When FePt2Zn (space group P4/mmm, no. 123) is calculated with DFT-r2SCAN, the net spin moment is 0.93 μB/atom.

When Ti2V2C3 (space group C2/m, no. 12) is calculated with DFT-r2SCAN, the absorptive part of the interband relative permittivity at 0.5 eV is 42, the absorptive part of the interband relative permittivity at 0.75 eV is 39, the absorptive part of the interband relative permittivity at 1 eV is 31, the absorptive part of the interband relative permittivity at 1.25 eV is 28, the absorptive part of the interband relative permittivity at 1.5 eV is 25 and the absorptive part of the interband relative permittivity at 2 eV is 18.

When holes in Ba2BN2F (space group Pnma) is calculated with r2SCAN + spin-orbit coupling, the thermopower S with 1e+18 carriers/cm³ at 600 K is 724 μV K⁻¹, the thermopower S with 1e+19 carriers/cm³ at 600 K is 526 μV K⁻¹, the thermopower S with 1e+20 carriers/cm³ at 600 K is 330 μV K⁻¹ and the thermopower S with 1e+21 carriers/cm³ at 600 K is 154 μV K⁻¹.

When HfMoGa (space group Imma, no. 74) is calculated with DFT-r2SCAN, the real relative permittivity (n² − k²) at 633 nm is -0.03 and the absorptive part ε2 of the complex permittivity for 633 nm light is 25.

We ran r2SCAN+rVV10 on P-31m SrSb2O6(10-11) on top of P-4m2 CdZnTe2(100) [zincblende (110)] and found that its interfacial work of separation is 0.45 J m-2, its closest atomic contact across the interface is 2.22 Å and its interface dipole is -0.01 eV.

We ran rVV10 on Ga4Se3Te3 (space group Cm, no. 8) (remark: doubtful: it relaxed to a cell whose proportions differ from the given one's by over 8%) and found that its mean atomic volume is 28.0 Å³ per atom.

When VW4Mo (space group C2/m) is calculated with DFT-r2SCAN, the C46 is 0.4 GPa.

When Rh2Zn2Al7 (space group C2/m, no. 12) is calculated with DFT-r2SCAN, the mean atomic volume is 14.8 Å³ per atom.